First-principles data

Experiment gives MgSe (phase not stated) a refractive index of 2.44 (at 589 nm). Experiment gives MgSe (rock-salt, Fm-3m) an electronic permittivity of 5.95. Within PBEsol+D4, NiAs-type magnesium selenide is found to have a lowest zone-center optical phonon frequency (negative if imaginary) of 129.2 cm^-1, an average high-frequency dielectric constant of 6.746, a n_∞ (orientational average) of 2.597 and a n_e − n_o of 0.003.
Within r2SCAN+U, perovskite samarium manganite (absolute temperature 300 K) is found to have an a-axis lattice thermal conductivity of 5.3 W m-1 K-1, a b-direction phonon thermal conductivity k_ph of 7.7 W m-1 K-1 and a lattice part of the thermal conductivity along c of 6.3 W m-1 K-1.